DFT results

At the DFT-HSE06 level, sodium cyanate [R3m, No. 160] shows an optical permittivity ε_opt of 2.08, a lowest Γ-point optical vibrational wavenumber of 112 cm⁻¹ and a frequency of the highest optical mode at the Γ point (LO–TO splitting included) of 2380 cm⁻¹. According to DFT-r2SCAN, AgScS2 [C2221] has an optical permittivity ε_opt of 8.05. According to DFT-r2SCAN, copper(I) bromide [Fm-3m, No. 225] has an optical permittivity ε_opt of 6.98. When CuBr (zincblende, F-43m) is measured, the electronic permittivity is 4.08. At the DFT-r2SCAN level, Sr3Lu(PO4)3 [R3c, No. 161] shows an optical permittivity ε_opt of 2.75, a lowest Γ-point optical vibrational wavenumber of -62 cm⁻¹ and a frequency of the highest optical mode at the Γ point (LO–TO splitting included) of 1142 cm⁻¹. At the DFT-r2SCAN level, LiRaCl3 [I4/mcm, No. 140] shows an optical permittivity ε_opt of 3.12, a lowest Γ-point optical vibrational wavenumber of 27 cm⁻¹, a frequency of the highest optical mode at the Γ point (LO–TO splitting included) of 333 cm⁻¹ and a mean polar phonon frequency of 79 cm⁻¹. According to DFT-r2SCAN, NaAlSiS4 [I-4] has an optical permittivity ε_opt of 3.94, a lowest Γ-point optical vibrational wavenumber of 89 cm⁻¹, a frequency of the highest optical mode at the Γ point (LO–TO splitting included) of 579 cm⁻¹ and a mean polar phonon frequency of 171 cm⁻¹. At the DFT-r2SCAN level, lutetium pyrosilicate [Fd-3m, No. 227] shows an optical permittivity ε_opt of 3.82, a lowest Γ-point optical vibrational wavenumber of 43 cm⁻¹, a frequency of the highest optical mode at the Γ point (LO–TO splitting included) of 811 cm⁻¹ and a mean polar phonon frequency of 190 cm⁻¹. At the DFT-r2SCAN level, tantalum borate [I4_1/amd, No. 141] shows an optical permittivity ε_opt of 4.78, a frequency of the lowest-lying optical mode of 162 cm⁻¹, a frequency of the highest optical mode at the Γ point (LO–TO splitting included) of 1164 cm⁻¹ and a wavenumber span over which the real part of the dielectric function ε_1 is negative, within 770 to 1250 cm⁻¹ of 93 cm⁻¹. According to DFT-r2SCAN, KReO4 [I41/a] has an optical permittivity ε_opt of 2.64, a frequency of the lowest-lying optical mode of 56 cm⁻¹, a frequency of the highest optical mode at the Γ point (LO–TO splitting included) of 998 cm⁻¹ and a wavenumber span over which the real part of the dielectric function ε_1 is negative, within 770 to 1250 cm⁻¹ of 45 cm⁻¹. According to DFT-PBEsol, TlGe2SbSe6 [P1, No. 1] has an optical permittivity ε_opt of 11.16, a lowest Γ-point optical vibrational wavenumber of 20 cm⁻¹, a frequency of the highest optical mode at the Γ point (LO–TO splitting included) of 292 cm⁻¹ and an in-phase vibration frequency of Tl and its periodic replicas of 35 cm⁻¹. According to DFT-r2SCAN, Ti(SCN)2Cl2 [P-1, No. 2] has an optical permittivity ε_opt of 5.32. According to DFT-r2SCAN, BaLaCuS3 [P21/m] has an optical permittivity ε_opt of 5.62, a frequency of the lowest-lying optical mode of 49 cm⁻¹, a frequency of the highest optical mode at the Γ point (LO–TO splitting included) of 306 cm⁻¹ and a partial-Hessian vibrational wavenumber of Cu (other atoms frozen) of 112 cm⁻¹.